formula; space group; theory; average volume of iridium atoms by Bader partitioning [Å³]; average volume of platinum atoms by Bader partitioning [Å³]; average volume of zinc atoms by Bader partitioning [Å³]; average volume of germanium atoms by Bader partitioning [Å³]
Zn₄PtIrGe₂; P6̄m2; DFT-r2SCAN; 20.9; 21.1; 12.8; 15.8